First-principles data

Formula; Symmetry; Functional; Result
Zn2Si2SbAs3; C2; r2SCAN+rVV10; "unit cell volume 361.9 Å³; number of formula units Z 2"
In4PAsSb2; I-4; MACE-MPA-0 (machine-learned potential); "unit cell volume 507.6 Å³; number of formula units Z 2"
Rb2SeSO5; P1; PBEsol; unit cell volume (9 atoms) 187.8 Å³
RbNbBr6 (rubidium niobium bromide); R-3; r2SCAN+rVV10; "unit cell volume (hexagonal axes) 756.7 Å³; number of formula units Z 3; volume per atom 31.53 Å³"
Sc2O2(SO4); I222; PBE0; "unit cell volume 205.2 Å³; number of formula units Z 2"
IrIBr2; C2/m; r2SCAN+rVV10; "unit cell volume 453.4 Å³; number of atoms in the cell 16"
Ag2CaSnCl6; R3; r2SCAN; "unit cell volume (hexagonal axes) 796.6 Å³; number of formula units Z 3"
BaBeSi2O6; Cc; r2SCAN; "unit cell volume (40 atoms) 712.0 Å³; volume per atom 17.80 Å³"
Ti2HgH (titanium mercury hydride); P4/nmm; r2SCAN; unit cell volume (Z = 2) 115.3 Å³
ordered Sn0.5Si0.5O2; Cmmm; HSE06; "unit cell volume (12 atoms) 117.7 Å³; volume per atom 9.808 Å³"
Sn2ZrS3Te3; P3m1; rev-vdW-DF2; "unit cell volume 243.5 Å³; number of atoms in the cell 9"
BaV2O6 (barium vanadium oxide); C2/m; PBEsol; "unit cell volume 321.4 Å³; number of atoms in the cell 18; volume per atom 17.86 Å³"
CsSb2F7; C2; r2SCAN; "unit cell volume 400.6 Å³; number of formula units Z 2"
Mg2Zn3CdO6 (magnesium zinc cadmium oxide); Cm; SevenNet-l3i5 (machine-learned potential); "unit cell volume 313.3 Å³; number of formula units Z 2"
L12 Fe3Ge; -; MACE-MPA-0 (machine-learned potential); unit cell volume (4 atoms) 48.81 Å³
Cd2Mg5O7 (cadmium magnesium oxide); R3m; MACE-MPA-0 (machine-learned potential); unit cell volume (hexagonal axes, Z = 3) 566.1 Å³